At the r2SCAN level, tetragonal SrPt3As (P4mm, #99) shows a ρλ product along the least favorable axis of 15.2 ×10⁻¹⁶ Ω m². At the r2SCAN level, orthorhombic MgIr2Ga3 (Cmmm, #65) shows a ρλ product along the least favorable axis of 15.6 ×10⁻¹⁶ Ω m². At the r2SCAN level, monoclinic Nb6FeRu5 (C2/m, #12) shows a ρλ product along the least favorable axis of 21.5 ×10⁻¹⁶ Ω m². According to r2SCAN, hexagonal Zr3NiAu2Al3 (P-62m, #189) has a ρλ product along the least favorable axis of 60.2 ×10⁻¹⁶ Ω m². According to r2SCAN, tetragonal VPdAsO (P4/nmm, #129) has a ρλ product along the least favorable axis of 66.0 ×10⁻¹⁶ Ω m². At the r2SCAN level, orthorhombic ZrSiAs (Pnma, #62) shows a ρλ product along the least favorable axis of 40.8 ×10⁻¹⁶ Ω m². According to r2SCAN, monoclinic Ti4Ta2Al3N3 (C2/c, #15) has a ρλ product along the least favorable axis of 78.8 ×10⁻¹⁶ Ω m². According to r2SCAN, orthorhombic Ca2Au3Ga4 (Cmce, #64) has a ρλ product along the least favorable axis of 24.0 ×10⁻¹⁶ Ω m². According to r2SCAN, tetragonal RhPdBi (P4/nmm, #129) has a ρλ product along the least favorable axis of 47.4 ×10⁻¹⁶ Ω m². According to r2SCAN, tetragonal Mn6FeIr (P4/mmm, #123) has a ρλ product along the least favorable axis of 20.5 ×10⁻¹⁶ Ω m² and a transport spin polarization of -29 %. At the r2SCAN level, trigonal Au7Zn2 (P-3m1, #164) shows a ρλ product along the least favorable axis of 11.2 ×10⁻¹⁶ Ω m². At the r2SCAN level, tetragonal TiRu3Al2 (P4/mmm, #123) shows a ρλ product along the least favorable axis of 8.72 ×10⁻¹⁶ Ω m². At the r2SCAN level, monoclinic Sc2PtGe (P21/m, #11) shows a ρλ product along the least favorable axis of 294 ×10⁻¹⁶ Ω m². At the r2SCAN level, tetragonal Ca2AgGe (P4/mmm, #123) shows a ρλ product along the least favorable axis of 63.8 ×10⁻¹⁶ Ω m². At the r2SCAN level, rhombohedral Mg2HfCo9 (R-3m, #166) shows a ρλ product along the least favorable axis of 13.1 ×10⁻¹⁶ Ω m² and a transport spin polarization of 49 %. At the r2SCAN level, hexagonal CaRh6SbAs3 (P-6m2, #187) shows a ρλ product along the least favorable axis of 23.0 ×10⁻¹⁶ Ω m². At the r2SCAN level, Pt3Si (I4/mcm) shows a ρλ product along the least favorable axis of 43.8 ×10⁻¹⁶ Ω m². At the r2SCAN level, Zr3Cu2Al7 (R-3m) shows a ρλ product along the least favorable axis of 30.7 ×10⁻¹⁶ Ω m². At the r2SCAN level, hexagonal Mg7Ga (P-6m2, #187) shows a ρλ product along the least favorable axis of 13.6 ×10⁻¹⁶ Ω m². According to r²SCAN+rVV10, monoclinic Ba2Pd3As2 (P21/c, #14) has a ρλ product along the least favorable axis of 212 ×10⁻¹⁶ Ω m². According to r²SCAN+rVV10, La5Bi3 (P63/mcm) has a ρλ product along the least favorable axis of 53.2 ×10⁻¹⁶ Ω m² and a transport spin polarization of 41 %. At the r2SCAN level, tetragonal Ca2NiRh3Ga4 (P-4m2, #115) shows a ρλ product along the least favorable axis of 25.2 ×10⁻¹⁶ Ω m². At the r2SCAN level, tetragonal UPd2Si2 (I4/mmm, #139) shows a ρλ product along the least favorable axis of 19.2 ×10⁻¹⁶ Ω m². According to r2SCAN, orthorhombic SrPd5In7 (Imm2, #44) has a ρλ product along the least favorable axis of 21.6 ×10⁻¹⁶ Ω m².